First-principles data

r2SCAN+rVV10 predicts that Ag2CuVTe4 (P-42m) has a unit cell volume (Z = 1) of 232.8 Å³.
r²SCAN gives intermetallic K₃Au₄ (Immm, orthorhombic) a unit cell volume (14 atoms) of 429.1 Å³ and a volume per atom of 30.65 Å³.